formula & symmetry & method & result \\
\hline
Hf$_2$TiVO$_8$ & Pmm2, no. 25 & r2SCAN & maximum first-shell V–neighbour separation r$_{max}$ 1.984 Å \\
KNbTeO$_6$ & Ima2, no. 46 & r2SCAN shifted to the HSE06 gap & static refractive index n(0) 1.89; electronic contribution to the dielectric constant 3.58; real refractive index (589 nm) 1.94; long-wavelength refractive-index anisotropy 0.083; Δn at 589 nm 0.094; Abbe number V$_d$ 27 \\